DFT results

According to r²SCAN, Ca3NpN4 in I4/mmm has a Np spin moment magnitude (with SOC) of 0.98 μB. At the r²SCAN level, La21Fe8Sn7C12 in Fm-3m shows a Fe spin moment magnitude (with SOC) of 1.79 μB. At the r²SCAN+U level, Tl2MnCrF6 in I4/mmm shows a Mn spin moment magnitude (with SOC) of 4.21 μB and a Cr spin moment magnitude (with SOC) of 3.12 μB. At the r²SCAN level, CrAg2Au8 in P-1 shows a Cr spin moment magnitude (with SOC) of 3.78 μB. According to r²SCAN, Ru2MnSn in P4/mmm has a Mn spin moment magnitude (with SOC) of 3.67 μB. At the r²SCAN level, Ca2NiIrSb2 in Ibam shows a Ni spin moment magnitude (with SOC) of 0.43 μB and an Ir spin moment magnitude (with SOC) of 0.16 μB. According to r²SCAN+rVV10, BiNpTe in P4/nmm has a Np spin moment magnitude (with SOC) of 3.74 μB. At the r²SCAN+U level, YCrTeO6 in P-31c shows a Cr spin moment magnitude (with SOC) of 2.42 μB. According to r²SCAN+U, Np(BF4)3 in P63/m has a Np spin moment magnitude (with SOC) of 3.45 μB and a total spin magnetization with SOC of 3.88 μB per formula unit. At the r²SCAN+U level, K3PuV2O8 in C2/m shows a Pu spin moment magnitude (with SOC) of 4.20 μB and a total spin magnetization with SOC of 4.85 μB per formula unit. According to r²SCAN, AgPuRuO6 in C2/c has an Ag spin moment magnitude (with SOC) of 0.17 μB, a Pu spin moment magnitude (with SOC) of 2.36 μB and a Ru spin moment magnitude (with SOC) of 1.11 μB. At the r²SCAN+rVV10 level, FrCeS2 in R-3m shows a Ce spin moment magnitude (with SOC) of 0.98 μB and a total spin magnetization with SOC of 0.99 μB per formula unit. At the r²SCAN+U level, FrCe(SO4)2 in P-3 shows a Ce spin moment magnitude (with SOC) of 0.94 μB and a total spin magnetization with SOC of 0.99 μB per formula unit. At the r²SCAN+rVV10 level, Na2CaNpBr8 in P2/m shows a Np spin moment magnitude (with SOC) of 2.82 μB and a total spin magnetization with SOC of 2.88 μB per formula unit. According to r²SCAN, Ba4Ir2O9 in P-3m1 has an Ir spin moment magnitude (with SOC) of 0.73 μB and a total spin magnetization with SOC of 3.63 μB per formula unit. According to r²SCAN+U, Cs3Hg2NiF9 in P-3m1 has a Ni spin moment magnitude (with SOC) of 1.74 μB. At the r²SCAN+rVV10 level, Li3PaPu2Te6 in C2/m shows a Pa spin moment magnitude (with SOC) of 1.08 μB, a Pu spin moment magnitude (with SOC) of 4.99 μB and a total spin magnetization with SOC of 11.62 μB per formula unit. At the r²SCAN+rVV10 level, Rb2InPuCl6 in P21/c shows a Pu spin moment magnitude (with SOC) of 4.53 μB and a total spin magnetization with SOC of 4.85 μB per formula unit. At the r²SCAN level, Co4Rh3Ir2 in C2/m shows a Co spin moment magnitude (with SOC) of 2.13 μB. According to r²SCAN+rVV10, KYPaS4 in Imma has a Pa spin moment magnitude (with SOC) of 0.85 μB and a total spin magnetization with SOC of 0.93 μB per formula unit. At the r²SCAN+rVV10 level, Fr2CrSe2 in Ibam shows a Cr spin moment magnitude (with SOC) of 3.37 μB. At the r²SCAN level, CrUSe3 in Pnma shows a Cr spin moment magnitude (with SOC) of 3.28 μB, a U spin moment magnitude (with SOC) of 2.24 μB and a total spin magnetization with SOC of 5.89 μB per formula unit. At the r²SCAN+rVV10 level, UBr3Cl in C2/m shows a U spin moment magnitude (with SOC) of 1.81 μB and a total spin magnetization with SOC of 1.91 μB per formula unit. According to r²SCAN, Na5CmO4 in Immm has an abs(ms) on Cm (SOC) of 6.22 μB.